First-principles data

| Crystal | Symmetry | Method | Formation enthalpy [eV per atom] |
|---|---|---|---|
| S5Y7Zn | Cmcm | r²SCAN | -1.83 |
| FeIr2Ta | P4/mmm | r²SCAN | -0.52 |
| C2InSc3 | P63/mmc | r²SCAN | -0.60 |
| Cd2HgS2Te | P3m1 | MS1 | -0.39 |